Simulation summary

Calculations on L12 Al₃Sc [Pm3̄m] (under biaxial strain of +2.4% in the (111) plane) with PET-OMat-S (machine-learned potential) yield an E(ε) − E(0) of 9.975 meV atom⁻¹ and a direction-averaged in-plane stress σip (positive for tension) of 3.784 GPa.
Calculations on orthorhombic ZnHgCdTe₃ [Imm2] (under biaxial strain of +3% in the (001) plane) with DFT (PBEsol) yield an E(ε) − E(0) of 7.721 meV atom⁻¹ and a direction-averaged in-plane stress σip (positive for tension) of 1.289 GPa.
Calculations on zincblende ZnS [F4̄3m] (uniaxially strained by +1% along [111], zero transverse strain) with Stillinger-Weber (force field) yield an E(ε) − E(0) of 0.638 meV atom⁻¹ and a σ_uniaxial (tensile > 0) of 1.057 GPa.
With PET-MAD-S 1.6 (machine-learned potential), we obtain for trigonal Cr₂AgK₃O₈ [P3̄m1] (under +3.38% shear between [0001] and [11̄00]) an E(ε) − E(0) of 0.651 meV atom⁻¹ and a τ_shear of 0.369 GPa.
With DFT (PBEsol), we obtain for cubic CdF₂ (under biaxial strain of -0.8% in the (001) plane) an E(ε) − E(0) of 1.071 meV atom⁻¹ and a direction-averaged in-plane stress σip (positive for tension) of -1.598 GPa.
With PET-OMat-S (machine-learned potential), we obtain for SnGeSi [Cm] (+1.6% biaxial strain in the (100) plane) an E(ε) − E(0) of 4.166 meV atom⁻¹ and a direction-averaged in-plane stress σip (positive for tension) of 1.585 GPa.
Calculations on tetragonal ZnMgO₂ [P4/mmm] (under +1.5% shear between [001] and [100]) with PET-MAD-S 1.6 (machine-learned potential) yield an E(ε) − E(0) of 0.803 meV atom⁻¹ and a τ_shear of 1.776 GPa.
With PET-OMAD-S+D3(BJ) (machine-learned potential), we obtain for tetragonal AlGa₂NAs₂ [I4̄m2] (under biaxial strain of +1% in the (001) plane) an E(ε) − E(0) of 1.340 meV atom⁻¹ and a direction-averaged in-plane stress σip (positive for tension) of 1.234 GPa.
With GFN1-xTB (tight binding), we obtain for c-BP (uniaxially strained by +1.2% along [111]) an E(ε) − E(0) of 1.901 meV atom⁻¹ and a σ_uniaxial (tensile > 0) of 4.207 GPa.
With PET-OMAD-S (machine-learned potential), we obtain for tetragonal ZnCdSe₂ [P4̄m2] (uniaxially strained by -1% along [001]) an E(ε) − E(0) of 0.275 meV atom⁻¹ and a σ_uniaxial (tensile > 0) of -0.352 GPa.
Calculations on a sheet of MoWS₂Se₂ (ε_biax = +1.6% in plane) with PET-OMAD-S (machine-learned potential) yield an E(ε) − E(0) of 7.559 meV atom⁻¹ and an average in-plane stress (tensile positive) of 2.470 N/m.
Calculations on NaCl-type LaN (under biaxial strain of +2% in the (001) plane) with PBE+D3(BJ) yield an E(ε) − E(0) of 10.93 meV atom⁻¹ and a direction-averaged in-plane stress σip (positive for tension) of 4.434 GPa.